tetragonal YPd7Ga2 (space group I4/mmm, tetragonal) | r²SCAN | cell volume V: 332.8 Å³ | number of formula units Z: 2 | volume per atom: 16.64 Å³
HfTa2Sn (space group P42/mmc) | r²SCAN | cell volume V: 155.2 Å³ | number of formula units Z: 2